Computed values

Calculations on PbSnPo2 (R-3m) with HSE06 hybrid DFT yield a theoretical least direct gap of 0.18 eV. Calculations on Zr2Mo (Fd-3m) with r2SCAN meta-GGA yield a nearest neighbours (Zr–Mo) of 2.73 Å. With BEEF-vdW, we obtain for CsCl-type HoRh a formation energy of -0.94 eV per atom. When HoRh (Pm-3m) is measured, the formation enthalpy is -174 kJ/mol (298 K, high temperature calorimetry). With r2SCAN+rVV10, we obtain for Pmc2_1 InGaN2(100) [wurtzite (11-20)] on P4/nmm LaSF(001) a work of separation of 1.97 J/m², a shortest distance across of 2.32 Å and an interface dipole of 0.07 eV. Calculations on P6_3/mmc Tm(0001) on P-3m1 Pd3P2S8(0001) with r2SCAN+rVV10 (remark: this method failed a lab check: work of separation) yield a work of separation of 1.31 J/m². With r2SCAN meta-GGA, we obtain for Sc3InO2 (Pmmn) a nearest neighbours (Sc–O) of 2.02 Å and a nearest neighbours (Sc–In) of 3.05 Å. With GGA-PBEsol, we obtain for La2Cu3Ge (Pmm2) a volume of 20.8 Å³ per atom. Calculations on type-II clathrate Ge with HSE06 hybrid DFT yield a undoped carriers of each sign (900 K) of 1.7e+16 per cm³.